Simulation summary

| formula | symmetry | case | method | result | experimental value |
|---|---|---|---|---|---|
| rhombohedral Mn2S3 | R-3c | under 1.5 GPa pressure | mBEEF | computed bandgap energy 0.00 eV | - |
| monoclinic LiHoW2O8 | P2/c | - | r2SCAN | energy separation between the two highest valence bands 0.00 eV | - |
| scheelite-type BaMoO4 | I41/a | - | r2SCAN | density 4.91 g/cm^3; signed distance to the hull of all other phases (positive above) -116 meV/atom; E_coh 5.93 eV/atom | density = 4.975 g/cm³ (298 K) |
| Mg30ZnCoO32 | P4/mmm | - | r2SCAN+U | splitting between the top valence band and the next same-spin band 0.00 eV; absolute energy difference between the majority- and minority-spin VBMs 0.02 eV | - |
| orthorhombic Pd4In | Imma | - | PBEsol | lowest optical phonon frequency at Γ (imaginary shown as negative) -37.79 cm⁻¹ | - |
| tetragonal Zn3MnSe4 | I-42m | for T = 300 K | r2SCAN | 100 × F_cubic/F_harmonic at classical thermal displacements 21; percentage contribution of four-phonon processes to the scattering of heat-carrying phonons 16; off-diagonal contribution to lattice thermal conductivity in percent 1 | - |
| tetragonal NaBiWTeO8 | I-4 | - | r2SCAN | E_above_hull 36 meV/atom; E_coh 4.71 eV/atom; density 6.96 g/cm^3; spin-orbit-corrected formation energy per atom -1.622 eV/atom | - |
| λ-WFe2 (21-30) | - | - | r2SCAN | work function Φ 4.28 eV | - |